DFT results

orthorhombic IrRaB [Cmce, No. 64] by r2SCAN → calculated E$_g$ 0.00 eV
orthorhombic PtMgSr [Pnma, No. 62] by r²SCAN, for the best-conducting or the mean polarisation → lowest plasmon resonance energy (max-conductivity or avg. polarization) 6.89 eV